[DFT-r2SCAN] orthorhombic Nb2BaO6 (C222_1), at 300 K: lattice thermal conductivity κL = 2.0 W/m·K, lattice thermal conductivity κ_pure of isotopically pure material = 2.0 W/m·K, κph with boundary scattering for 100 nm grains = 1.7 W/m·K, phonon thermal diffusivity Dph = 0.84 mm²/s, ρc_v = 2.34 MJ/(m³ K), anharmonic phonon line width in % of frequency (heat-capacity-weighted average) = 3.7
[DFT-r2SCAN] triclinic AgMgC2O6 (P-1), at 300 K: κL,a = 8.6 W/m·K, lattice thermal conductivity along the b axis = 6.4 W/m·K, lattice thermal conductivity along [001] = 6.2 W/m·K